Compound  Symmetry  Theory  Result
Ba₂SrI₆  P6̄2m, no. 189  r2SCAN+rVV10  hole polaron level above the VBM 1.41 eV; self-trapping energy EST of a hole 0.46 eV
Na₂Sb₄O₁₁  R3̄c, no. 167  r²SCAN  hole polaron level above the VBM 1.90 eV; self-trapping energy EST of a hole 0.74 eV; O-centered hole polaron level depth 1.90 eV